First-principles data

Na14Mn2O9 (P-3) by r2SCAN+U → Curie temperature 6.4 K, mean field temperature 8.3 K, Curie Weiss temperature 8.3 K, magnon bandwidth 1.2 meV, spin wave stiffness 5.3 meV Å², exchange stiffness 0.06 pJ/m